Calculated properties

FrAgUSe₃ [Cmcm] was studied in r2SCAN+rVV10, where its net magnetic moment μ equals 0.33 Bohr magnetons per atom.